Computed values

| crystal | symmetry | theory | net moment per formula unit [μB] |
|---|---|---|---|
| MoGa2 | Fddd | r²SCAN+rVV10 | 0.00 |
| Sr$_{4}$V$_{2}$O$_{21}$Se$_{6}$ | Fdd2 | DFT (r2SCAN) | 0.00 |